DFT results

| crystal | space group | method | remark | net moment per formula unit [μB] |
|---|---|---|---|---|
| SnNiFe2 | P4/mmm, No. 123 | LDA+SOC | another spin order may be lower | 4.63 |
| Au3Ti | Pm-3m, No. 221 | mBEEF | another spin order may be lower | 2.07 |
| Ga3SbSe2Br2 | Imm2 | r2SCAN+rVV10 | - | 0.00 |
| Co4AgNb | F-43m, No. 216 | HSE06 | doubtful | 6.01 |
| Cs2MgGeTe2Se2 | P-421m | HSEsol | - | 0.00 |
| SnCuY3Se7 | P6_3, No. 173 | r2SCAN+rVV10 | - | 0.00 |
| LiPdZnGe | F-43m | r²SCAN | - | 0.00 |
| AlNaS2 | R-3m, No. 166 | r2SCANh | - | 0.00 |
| RbAuTe | P-6m2 | r2SCAN+rVV10 | - | 0.00 |
| FeNa2H2F8 | C2/m, No. 12 | r2SCAN+U | - | 4.00 |
| chromium(III) nitride | I4/mmm, No. 139 | PBE | - | 0.00 |
| Y3Si6N11 | P4bm | r²SCAN | - | 0.00 |